Computed values

formula & space group & theory & remark & result \\
\hline
ScSnO & P4/nmm & r2SCAN meta-GGA & - & cell volume 105.1 Å³; number of formula units Z 2 \\
Sc$_{4}$Co$_{2}$Rh & R$\bar{3}$m & r2SCAN meta-GGA & - & cell volume V (hexagonal axes, Z = 3) 368.6 Å³; volume per atom 17.55 Å³ \\
Pd$_{3}$IrTe$_{6}$ & Cm & DFT (PBEsol) & - & volume of the unit cell 461.4 Å³; number of formula units Z 2 \\
SrRhH6 & R-3m & HSE06 hybrid DFT & - & unit-cell volume (hexagonal axes) 241.6 Å³; number of formula units Z 3 \\
BaPtSn$_{3}$ & I4mm & r2SCAN+SOC & - & unit cell volume (Z = 2) 270.7 Å³ \\
Zr$_{2}$O & I4$_{1}$/amd & r2SCAN meta-GGA & - & volume of the unit cell 191.3 Å³; number of atoms in the cell 12; volume per atom 15.94 Å³ \\
Ti$_{2}$Ru$_{5}$ & R$\bar{3}$m & DFT (PBEsol) & doubtful: it relaxed to a cell whose proportions differ from the given one's by over 8% & conventional cell volume (hexagonal axes, 21 atoms) 294.1 Å³; volume per atom 14.00 Å³ \\
Al17Ga3TcMo2Nb & #149 & r2SCAN meta-GGA & - & conventional cell volume (Z = 1) 365.3 Å³ \\
Sc$_{4}$C$_{2}$SSe & P$\bar{6}$m2 & rVV10 & - & unit cell volume (8 atoms) 129.2 Å³ \\
Mg$_{2}$Sn$_{2}$SbP$_{3}$ & C2 & r2SCAN+rVV10 & - & unit cell volume 429.8 Å³; number of formula units Z 2 \\
C$_{3}$N$_{3}$F$_{3}$ & C2/c & r2SCAN+D4 & - & unit cell volume (Z = 4) 482.8 Å³ \\
V$_{2}$MoPd & P4/mmm & DFT (PBEsol) & - & unit cell volume 56.04 Å³; number of atoms in the cell 4 \\
In$_{3}$AlSb$_{2}$As$_{2}$ & R3m & DFT (PBEsol) & - & conventional cell volume (hexagonal axes) 716.8 Å³; number of atoms in the cell 24; volume per atom 29.87 Å³ \\
TiV$_{3}$Ru$_{4}$ & Im$\bar{3}$m & DFT (PBEsol) & - & cell volume 213.6 Å³; number of atoms in the cell 16; volume per atom 13.35 Å³ \\
B1 LiCl & - & SevenNet-0 (machine-learned potential) & - & volume of the unit cell 135.6 Å³; number of atoms in the cell 8; volume per atom 16.94 Å³ \\
Nb3O7F & Cmmm & DFT-LDA & - & volume of the conventional unit cell (Z = 2) 260.0 Å³; volume per atom 11.82 Å³ \\
Ba$_{2}$NiUO$_{6}$ & Fm$\bar{3}$m & r2SCAN meta-GGA & - & cell volume V 578.4 Å³; number of atoms in the cell 40 \\
stannite Cu$_{2}$ZnSiS$_{4}$ & I$\bar{4}$2m & HSE06 hybrid DFT & - & unit-cell volume (Z = 2) 292.5 Å³; volume per atom 18.28 Å³ \\
kesterite BeCu$_{2}$SnSe$_{4}$ & - & HSE06 hybrid DFT & - & volume of the conventional unit cell 347.8 Å³; number of atoms in the cell 16 \\
GeSi$_{3}$O$_{8}$ & P321 & DFT (PBEsol) & - & volume of the conventional unit cell 391.9 Å³; number of atoms in the cell 24 \\
Ni$_{2}$HfZrS$_{6}$ & P3m1 & r2SCAN+rVV10 & - & cell volume 382.4 Å³; number of atoms in the cell 20 \\
NaCuO$_{2}$ & P2$_{1}$/c & r2SCAN+U+rVV10 & - & volume of the unit cell 172.2 Å³; number of formula units Z 4; volume per atom 10.76 Å³ \\
BaAlO$_{3}$ & Pm$\bar{3}$m & r2SCAN meta-GGA & - & unit cell volume 59.74 Å³; number of atoms in the cell 5 \\
BaAu$_{2}$O$_{4}$ & Cmmm & r2SCAN meta-GGA & - & unit cell volume (14 atoms) 245.8 Å³ \\
HfNbN & P4/nmm & MACE-MPA-0 (machine-learned potential) & - & unit-cell volume 83.60 Å³; number of formula units Z 2 \\
zinc blende ZnS & - & DFT (PBEsol) & - & unit cell volume 153.5 Å³; number of atoms in the cell 8; volume per atom 19.19 Å³ \\
Cd$_{4}$BeO$_{5}$ & Cmc2$_{1}$ & r2SCAN meta-GGA & - & unit-cell volume 527.2 Å³; number of atoms in the cell 40 \\
InB$_{2}$N$_{2}$P & P3m1 & PET-OMAD-S (machine-learned potential) & - & unit-cell volume (Z = 1) 65.85 Å³ \\
CuZnP & P3m1 & r2SCAN meta-GGA & - & unit-cell volume (Z = 2) 92.88 Å³ \\
Er$_{3}$O$_{3}$SeCl & R$\bar{3}$m & vdW-DF-cx & - & unit-cell volume (hexagonal axes, 48 atoms) 832.8 Å³ \\
Nb$_{5}$Sb$_{4}$ & I4/m & DFT (PBE) & - & unit cell volume (Z = 2) 387.6 Å³ \\
Ta$_{3}$O$_{8}$ & Pmma & SevenNet-l3i5 (machine-learned potential) & - & volume of the conventional unit cell 608.4 Å³; number of atoms in the cell 44 \\